Simulation summary

P-3m1 La2O3(0001) grown on Fm-3m TiN(100) was studied in r2SCAN+rVV10 (remark: this method missed its lab check), where its out-of-plane ε∞ of the film equals 4.42.

Within r2SCAN+rVV10, R-3c AlF3(11-20) grown on single-layer WSe2 (remark: this method missed its lab check) is found to have an out-of-plane ε∞ of the film of 1.98.